Simulation summary

Ti$_4$Pt$_2$O in Fd-3m by r²SCAN → zz component of the O electric-field-gradient tensor in its principal axis system 1.00 ×10²¹ V/m², asymmetry parameter η of the O EFG tensor 0.00, magnitude of C$_Q$(O) 0.622 MHz, O NQR frequency ν$_{NQR}$ (highest line) 0.186 MHz
CrSnMoO6 in P42nm by r2SCAN+U → zz component of the Cr electric-field-gradient tensor in its principal axis system -2.24 ×10²¹ V/m², asymmetry parameter η of the Cr EFG tensor 0.92, magnitude of C$_Q$(Cr) 8.11 MHz, Cr NQR frequency ν$_{NQR}$ (highest line) 4.59 MHz, zz component of the Sn electric-field-gradient tensor in its principal axis system 6.59 ×10²¹ V/m², asymmetry parameter η of the Sn EFG tensor 0.07
Cd(XeF$_2$)(BF$_4$)$_2$ in P2$_1$/c by r2SCAN+rVV10 → zz component of the Cd electric-field-gradient tensor in its principal axis system 3.76 ×10²¹ V/m², asymmetry parameter η of the Cd EFG tensor 0.54, zz component of the Xe electric-field-gradient tensor in its principal axis system 249 ×10²¹ V/m², asymmetry parameter η of the Xe EFG tensor 0.04, magnitude of C$_Q$(Xe) 686 MHz, Xe NQR frequency ν$_{NQR}$ (highest line) 343 MHz
Cs$_3$Eu$_2$Cl$_7$ in I4/mmm by r2SCAN+rVV10 → zz component of the Eu electric-field-gradient tensor in its principal axis system -1.82 ×10²¹ V/m², asymmetry parameter η of the Eu EFG tensor 0.00, magnitude of C$_Q$(Eu) 39.8 MHz, Eu NQR frequency ν$_{NQR}$ (highest line) 11.9 MHz
CsNiHfS$_3$ in Cmcm by r²SCAN → zz component of the Cs electric-field-gradient tensor in its principal axis system 10.2 ×10²¹ V/m², asymmetry parameter η of the Cs EFG tensor 0.65, magnitude of C$_Q$(Cs) 0.843 MHz, Cs NQR frequency ν$_{NQR}$ (highest line) 0.172 MHz, zz component of the Ni electric-field-gradient tensor in its principal axis system -12.5 ×10²¹ V/m², asymmetry parameter η of the Ni EFG tensor 0.15
BaGe$_2$Te$_4$ in I4/m by r2SCAN+rVV10 → zz component of the Ba electric-field-gradient tensor in its principal axis system 12.6 ×10²¹ V/m², asymmetry parameter η of the Ba EFG tensor 0.00, magnitude of C$_Q$(Ba) 71.9 MHz, Ba NQR frequency ν$_{NQR}$ (highest line) 35.9 MHz, zz component of the Ge electric-field-gradient tensor in its principal axis system -0.92 ×10²¹ V/m², asymmetry parameter η of the Ge EFG tensor 0.00
Sr2IrPt3Si4 in P-4m2 by r²SCAN → zz component of the Sr electric-field-gradient tensor in its principal axis system 2.52 ×10²¹ V/m², asymmetry parameter η of the Sr EFG tensor 0.23, magnitude of C$_Q$(Sr) 18.6 MHz, Sr NQR frequency ν$_{NQR}$ (highest line) 3.09 MHz
Mg$_2$Ni$_3$Ir in P6$_3$/mmc by r²SCAN → zz component of the Mg electric-field-gradient tensor in its principal axis system 0.56 ×10²¹ V/m², asymmetry parameter η of the Mg EFG tensor 0.00, magnitude of C$_Q$(Mg) 2.68 MHz, Mg NQR frequency ν$_{NQR}$ (highest line) 0.803 MHz, zz component of the Ni electric-field-gradient tensor in its principal axis system 1.02 ×10²¹ V/m²
Sr$_2$Mn$_2$O$_5$ in Ima2 by r2SCAN+U → zz component of the Sr electric-field-gradient tensor in its principal axis system -5.33 ×10²¹ V/m², asymmetry parameter η of the Sr EFG tensor 0.12, magnitude of C$_Q$(Sr) 39.3 MHz, Sr NQR frequency ν$_{NQR}$ (highest line) 6.54 MHz
Sr$_2$RhPt$_3$Ge$_4$ in P-4m2 by r²SCAN → zz component of the Sr electric-field-gradient tensor in its principal axis system 1.66 ×10²¹ V/m², asymmetry parameter η of the Sr EFG tensor 0.11, magnitude of C$_Q$(Sr) 12.2 MHz, Sr NQR frequency ν$_{NQR}$ (highest line) 2.04 MHz
CsLiSrBr$_4$ in P2$_1$/m by r2SCAN+rVV10 → zz component of the Cs electric-field-gradient tensor in its principal axis system -4.83 ×10²¹ V/m², asymmetry parameter η of the Cs EFG tensor 0.55, magnitude of C$_Q$(Cs) 0.401 MHz, Cs NQR frequency ν$_{NQR}$ (highest line) 0.083 MHz, zz component of the Li electric-field-gradient tensor in its principal axis system -0.029 ×10²¹ V/m², asymmetry parameter η of the Li EFG tensor 0.05
K$_4$LaNp$_3$S$_8$ in R-3m by r2SCAN+rVV10 → zz component of the La electric-field-gradient tensor in its principal axis system 5.90 ×10²¹ V/m², asymmetry parameter η of the La EFG tensor 0.00, magnitude of C$_Q$(La) 29.4 MHz, La NQR frequency ν$_{NQR}$ (highest line) 6.30 MHz
K4Pu3ZrSe8 in R-3m by r2SCAN+rVV10 → zz component of the Zr electric-field-gradient tensor in its principal axis system -0.92 ×10²¹ V/m², asymmetry parameter η of the Zr EFG tensor 0.00, magnitude of C$_Q$(Zr) 3.91 MHz, Zr NQR frequency ν$_{NQR}$ (highest line) 1.17 MHz
C$_7$H$_5$BrO$_2$ in P2$_1$/c by r2SCAN+rVV10 → zz component of the Br electric-field-gradient tensor in its principal axis system 73.5 ×10²¹ V/m², asymmetry parameter η of the Br EFG tensor 0.11, magnitude of C$_Q$(Br) 549 MHz, Br NQR frequency ν$_{NQR}$ (highest line) 275 MHz
Y$_2$AsO in Pmmn by r²SCAN → zz component of the As electric-field-gradient tensor in its principal axis system 3.16 ×10²¹ V/m², asymmetry parameter η of the As EFG tensor 0.69, magnitude of C$_Q$(As) 23.7 MHz, As NQR frequency ν$_{NQR}$ (highest line) 12.8 MHz, zz component of the O electric-field-gradient tensor in its principal axis system 0.91 ×10²¹ V/m², asymmetry parameter η of the O EFG tensor 0.12
ordered Ba$_{0.5}$Ca$_{0.5}$CuGa in P-3m1 by r²SCAN → zz component of the Ga electric-field-gradient tensor in its principal axis system 9.45 ×10²¹ V/m², asymmetry parameter η of the Ga EFG tensor 0.00, magnitude of C$_Q$(Ga) 39.1 MHz, Ga NQR frequency ν$_{NQR}$ (highest line) 19.5 MHz
Y2Rh5ZnB2 in P4/mbm by r²SCAN → zz component of the B electric-field-gradient tensor in its principal axis system 0.31 ×10²¹ V/m², asymmetry parameter η of the B EFG tensor 0.64, magnitude of C$_Q$(B) 0.305 MHz, B NQR frequency ν$_{NQR}$ (highest line) 0.163 MHz
Sm$_2$MnGa$_6$ in Fm-3m by r²SCAN → zz component of the Sm electric-field-gradient tensor in its principal axis system 0.00 ×10²¹ V/m², zz component of the Mn electric-field-gradient tensor in its principal axis system 0.00 ×10²¹ V/m², zz component of the Ga electric-field-gradient tensor in its principal axis system -1.22 ×10²¹ V/m², asymmetry parameter η of the Ga EFG tensor 0.00, magnitude of C$_Q$(Ga) 5.06 MHz, Ga NQR frequency ν$_{NQR}$ (highest line) 2.53 MHz
La$_3$SeS$_3$ in R-3 by r2SCAN+rVV10 → zz component of the S electric-field-gradient tensor in its principal axis system -1.55 ×10²¹ V/m², asymmetry parameter η of the S EFG tensor 0.91, magnitude of C$_Q$(S) 2.59 MHz, S NQR frequency ν$_{NQR}$ (highest line) 1.47 MHz
Y$_6$Te$_5$S in C2/m by r2SCAN+rVV10 → zz component of the S electric-field-gradient tensor in its principal axis system 0.43 ×10²¹ V/m², asymmetry parameter η of the S EFG tensor 0.13, magnitude of C$_Q$(S) 0.715 MHz, S NQR frequency ν$_{NQR}$ (highest line) 0.358 MHz
C$_{24}$H$_{23}$NO$_5$S in P1 by r2SCAN+rVV10 → zz component of the N electric-field-gradient tensor in its principal axis system -7.16 ×10²¹ V/m², asymmetry parameter η of the N EFG tensor 0.42, magnitude of C$_Q$(N) 3.54 MHz, N NQR frequency ν$_{NQR}$ (highest line) 3.03 MHz, zz component of the S electric-field-gradient tensor in its principal axis system 15.7 ×10²¹ V/m², asymmetry parameter η of the S EFG tensor 0.44
BaPd2SnAs in P4/nmm by r²SCAN → zz component of the Ba electric-field-gradient tensor in its principal axis system 2.66 ×10²¹ V/m², asymmetry parameter η of the Ba EFG tensor 0.00, magnitude of C$_Q$(Ba) 15.2 MHz, Ba NQR frequency ν$_{NQR}$ (highest line) 7.58 MHz, zz component of the Sn electric-field-gradient tensor in its principal axis system -14.6 ×10²¹ V/m², asymmetry parameter η of the Sn EFG tensor 0.00
La$_5$Pd$_2$Ga in I4/mcm by r²SCAN → zz component of the Pd electric-field-gradient tensor in its principal axis system -6.12 ×10²¹ V/m², asymmetry parameter η of the Pd EFG tensor 0.05, magnitude of C$_Q$(Pd) 97.7 MHz, Pd NQR frequency ν$_{NQR}$ (highest line) 29.3 MHz, zz component of the Ga electric-field-gradient tensor in its principal axis system -1.01 ×10²¹ V/m², asymmetry parameter η of the Ga EFG tensor 0.00
Y$_3$Mg$_3$PdCu$_2$ in P-62m by r²SCAN → zz component of the Pd electric-field-gradient tensor in its principal axis system 1.44 ×10²¹ V/m², asymmetry parameter η of the Pd EFG tensor 0.00, magnitude of C$_Q$(Pd) 23.0 MHz, Pd NQR frequency ν$_{NQR}$ (highest line) 6.90 MHz, zz component of the Cu electric-field-gradient tensor in its principal axis system 2.37 ×10²¹ V/m², asymmetry parameter η of the Cu EFG tensor 0.00